Simulation summary

Compound; Space group; Theory; Result
Ta3NbC; No. 12; DFT-r2SCAN; "elastic constant (C44) 104 GPa; elastic constant (C55) 66.4 GPa; elastic constant (C66) 70.9 GPa; elastic constant (C15) 26.7 GPa; elastic constant (C25) -5.7 GPa; elastic constant (C35) -17.8 GPa"
ordered Mg0.125Zn0.875O; No. 156; DFT-r2SCAN; "elastic constant (C11) 208 GPa; elastic constant (C12) 126 GPa; elastic constant (C13) 111 GPa; elastic constant (C33) 212 GPa; elastic constant (C44) 39.6 GPa; elastic constant (C14) -0.3 GPa"
In2TiO5; No. 63; DFT-r2SCAN; "elastic constant (C44) 60.7 GPa; elastic constant (C55) 72.9 GPa; elastic constant (C66) 26.4 GPa"
La2YTaO7; Cmcm; DFT-r2SCAN; "elastic constant (C11) 186 GPa; elastic constant (C12) 93.3 GPa; elastic constant (C13) 104 GPa; elastic constant (C22) 280 GPa; elastic constant (C23) 120 GPa; elastic constant (C33) 298 GPa"